Computed values

Crystal, Case, measured, Functional, "Largest eigenvalue of the κl tensor at 300 K (Peierls–Boltzmann equation, DFT-PBEsol) [W/m-K]", Directionally averaged isotopically pure lattice thermal conductivity κ_lat at 300 K from the Boltzmann transport equation with the PBEsol functional [W/m-K], PBEsol-BTE ratio of four-phonon to total scattering for heat-transporting modes at T = 300 K [%], Mean free path at which the normalised cumulative κph reaches 0.5 at 300 K in PBEsol BTE calculations [nm], "κL along a at 300 K (PBEsol, phonon BTE) [W/m-K]", PBEsol phonon thermal conductivity in the b direction at 300 K from Boltzmann transport theory [W/m-K]
cuprite copper(I) oxide, "temperature: 300, grain: 50", "thermal conductivity 5.6 W/(m K) (single crystal, 300 K)", PBEsol, 2.92, 2.95, 28.2, 5.2, 2.92, 2.92